Simulation summary

SrCuZnGe2 (P4/nmm) by r2SCAN+SOC -> volume of the unit cell 194.0 Å³, number of atoms in the cell 10
Ca4N2BrI (R-3m) by PET-MAD-S 1.6 (machine-learned potential) -> cell volume V (hexagonal axes) 517.6 Å³, number of atoms in the cell 24, volume per atom 21.57 Å³
Th5Zn2As2N6 (P-3m1, trigonal) by r²SCAN -> unit cell volume 269.7 Å³, number of atoms in the cell 15
ordered Cs0.5Rb0.5MgSb (P4mm, tetragonal) by GGA-PBEsol -> conventional cell volume 206.6 Å³, number of atoms in the cell 6
CuTaO3 (R-3c) by r²SCAN -> cell volume V (hexagonal axes) 330.0 Å³, number of atoms in the cell 30, volume per atom 11.00 Å³
AlGa3N3As (P3m1, trigonal) by GGA-PBEsol -> cell volume (Z = 1) 107.7 Å³
NiPtV (Imm2, orthorhombic) by MACE-MPA-0 (machine-learned potential) -> volume of the unit cell 79.26 Å³, number of formula units Z 2
Re3AgBa6Li2N12 (P21/m, monoclinic) by r²SCAN -> unit cell volume 834.7 Å³, number of atoms in the cell 48, volume per atom 17.39 Å³
Zr4CBi4 (I4/mmm, tetragonal) by LAK -> unit cell volume 623.4 Å³, number of atoms in the cell 18
zincblende CdS (F-43m, cubic) by HSE -> volume of the unit cell 203.9 Å³, number of atoms in the cell 8
NiY (I41/amd, tetragonal) by r²SCAN -> unit cell volume 322.6 Å³, number of formula units Z 8
Li5NCl2 (R-3m) by GGA-PBEsol -> cell volume (hexagonal axes, Z = 3) 319.4 Å³
Ag7Zn2GaSn2 (Cmmm) by r²SCAN -> unit cell volume (Z = 2) 443.5 Å³
2H-TaSe2 (P63/mmc, hexagonal) by rVV10 -> unit-cell volume 138.4 Å³, number of formula units Z 2
TaMgI4 (R-3m, rhombohedral) by rVV10 -> volume of the conventional unit cell (hexagonal axes, 18 atoms) 574.3 Å³, volume per atom 31.90 Å³
Ga2GeS (I-42d, tetragonal) by r²SCAN -> volume of the conventional unit cell (Z = 4) 355.0 Å³